Computed values

When Ti2Pd2In (P4/mbm) is calculated with r2SCAN meta-GGA, the total magnetic moment is 0.1 μB per formula unit. When Ca3 Mn1 O6 Zn1 (R-3c) is calculated with r2SCAN meta-GGA, the total magnetic moment is 0.00 μB per formula unit. When Hf3 Pd2 Si3 (Cmcm) is calculated with DFT (PBE), the total magnetic moment is 0.00 μB per formula unit. We ran DFT (PBE) on Fe3F10 (P-1) and found that its total magnetic moment is 4.00 μB per formula unit. When Mg1 Nb2 Ru1 Se6 (P2/m) is calculated with r2SCAN+rVV10 (remark: the magnetic order is undecided), the total magnetic moment is 0.00 μB per formula unit. We ran PBE+U on Fe2 Li2 O6 Se1 (C2/m) and found that its total magnetic moment is 0.00 μB per formula unit. When FePt2Ni2 (R-3m) is calculated with DFT (PBEsol) (remark: another spin order may be lower), the total magnetic moment is 4.39 μB per formula unit. We ran r2SCAN+D4 on S53 W26 (Pm) and found that its total magnetic moment is 0.00 μB per formula unit.